DFT results

formula  symmetry  system  theory  result  lab value
fergusonite LaNbO4  C2/c  +2.4% biaxial strain in the (001) plane  r²SCAN  lowest zone-centre optic mode frequency (negative when imaginary) 83.99 cm^-1; relative permittivity ε_r (electronic contribution, averaged over directions) 4.294; long-wavelength index of refraction (isotropic average) 2.072  unstrained LaNbO4 (fergusonite, C2/c): refractive index = 2.077 (single crystal, least principal value)
Hf4TiS6Se4  P3m1  -1% uniaxial strain along [1-100]  rVV10  lowest zone-centre optic mode frequency (negative when imaginary) 12.92 cm^-1  -